DFT results

Calculations on Hf2ON2 (P1) with DFT (r2SCAN) yield an E_above_hull of 1 meV per atom, an E_coh of 7.50 eV/atom, a volumetric mass density of 10.5 g/cm^3 and an energy of formation including the spin-orbit interaction of -2.463 eV/atom.
With DFT (r2SCAN), we obtain for NaCoSeS (R3m) an E_above_hull of 40 meV per atom, an E_coh of 3.56 eV/atom and a volumetric mass density of 4.54 g/cm^3.
With r2SCAN+rVV10, we obtain for Ba5Sb2O2 (C2/m) an E_above_hull of 95 meV per atom, an E_coh of 4.44 eV/atom, a volumetric mass density of 5.30 g/cm^3 and an energy of formation including the spin-orbit interaction of -1.946 eV/atom.
Calculations on monoclinic KPdCmO3 (C2/m) with DFT (r2SCAN) yield an E_above_hull of 0.0 meV per atom, an E_coh of 4.96 eV/atom, a volumetric mass density of 7.90 g/cm^3, a total magnetic moment of 0.00 μB per formula unit and an energy of formation including the spin-orbit interaction of -2.076 eV/atom.
With DFT (r2SCAN), we obtain for CaCuMg14O16 (Pmmm) an E_above_hull of 48 meV per atom, an E_coh of 5.16 eV/atom and a volumetric mass density of 3.77 g/cm^3.
With r2SCAN+rVV10, we obtain for triclinic C10H9CdNO8 (P-1) an E_above_hull of 205 meV per atom, an E_coh of 5.00 eV/atom and a volumetric mass density of 2.26 g/cm^3.
With r2SCAN+rVV10, we obtain for rhombohedral TlLaTeS (R-3m) an E_above_hull of 31 meV per atom, an E_coh of 4.60 eV/atom, a volumetric mass density of 6.29 g/cm^3 and an energy of formation including the spin-orbit interaction of -1.538 eV/atom.
Calculations on Na3Tl(TeO3)2 (P-3) with DFT (r2SCAN) yield an E_above_hull of 54 meV per atom, an E_coh of 3.66 eV/atom, a volumetric mass density of 4.99 g/cm^3 and an energy of formation including the spin-orbit interaction of -1.391 eV/atom.
Calculations on C4H16ClN8NpO6 (C2/c) with r2SCAN+rVV10 yield an E_above_hull of 26 meV per atom, an E_coh of 4.46 eV/atom, a volumetric mass density of 2.62 g/cm^3 and an energy of formation including the spin-orbit interaction of -0.852 eV/atom.
With r2SCAN+rVV10, we obtain for tetragonal Cs2IrCl2F4 (I4/mmm) an E_above_hull of 5 meV per atom, an E_coh of 3.87 eV/atom, a volumetric mass density of 5.06 g/cm^3 and an energy of formation including the spin-orbit interaction of -2.182 eV/atom.
Calculations on CsBiP2S6 (P21) with r2SCAN+rVV10 yield an E_above_hull of 0.0 meV per atom, an E_coh of 3.54 eV/atom, a volumetric mass density of 3.76 g/cm^3 and an energy of formation including the spin-orbit interaction of -0.619 eV/atom.
Calculations on monoclinic CaLaCrSnO6 (Pc) with r2SCAN+U yield an E_above_hull of 33 meV per atom, a volumetric mass density of 6.06 g/cm^3 and an energy of formation including the spin-orbit interaction of -2.859 eV/atom.
With r2SCAN+rVV10, we obtain for C15H10Cl2N4O2 (P-1) an E_above_hull of 355 meV per atom, an E_coh of 5.12 eV/atom and a volumetric mass density of 1.62 g/cm^3.
Calculations on triclinic C11H8Cl2N2O2 (P-1) with r2SCAN+rVV10 yield an E_above_hull of 370 meV per atom, an E_coh of 4.99 eV/atom and a volumetric mass density of 1.66 g/cm^3.
With DFT (r2SCAN), we obtain for rhombohedral YMg2PaS6 (R3) an E_above_hull of 39 meV per atom, an E_coh of 5.02 eV/atom, a volumetric mass density of 4.04 g/cm^3 and an energy of formation including the spin-orbit interaction of -1.859 eV/atom.
Calculations on trigonal BiRuSbO6 (P-31c) with DFT (r2SCAN) yield an E_above_hull of 69 meV per atom, an E_coh of 4.47 eV/atom, a volumetric mass density of 7.36 g/cm^3 and an energy of formation including the spin-orbit interaction of -1.277 eV/atom.